Computed values

compound; symmetry; theory; result
Sc4CSeS2; Fmmm, #69; DFT-r2SCAN; "unit cell volume (Z = 4) 552.6 Å³; volume per atom 17.27 Å³"
Pb3CdTeSe3; P4mm; DFT-PBEsol; unit cell volume (8 atoms) 227.0 Å³